1. CdSe (space group P63/mmc): PBE formation energy -0.45 eV per atom [measured: CdSe (hexagonal, P63mc): formation enthalpy = -136 kJ/mol]
2. Hf7O4N6Cl2 (space group No. 164): PBE formation energy -2.15 eV per atom
3. Hf2SeTe3 (space group P3m1): LDA (remark: doubtful: it includes the strain energy of another functional's geometry) formation energy -0.79 eV per atom
4. NbCoBe4 intermetallic (space group No. 191): r2SCAN formation energy -0.16 eV per atom
5. Rb2NaCuF6 (rubidium sodium copper fluoride) (space group No. 225): r2SCAN formation energy -2.60 eV per atom
6. HfTaN2 (space group P-6m2): PBE formation energy -1.38 eV per atom
7. YMg2Se2I3 (space group No. 12): HSE06+D3 formation energy -1.48 eV per atom
8. inverse perovskite Lu3InN: PET-OMAD-S (machine-learned potential) formation energy -1.04 eV per atom
9. ZrCuH3 (zirconium copper hydride) (space group No. 63): r2SCAN formation energy -0.35 eV per atom
10. BaRuO4 (barium ruthenium oxide) (space group No. 62): PBEsol formation energy -1.67 eV per atom
11. CeNb4Ru5 (space group P4/m): r2SCAN formation energy -0.22 eV per atom
12. LiCrSiO4 (space group No. 74): r2SCAN formation energy -2.63 eV per atom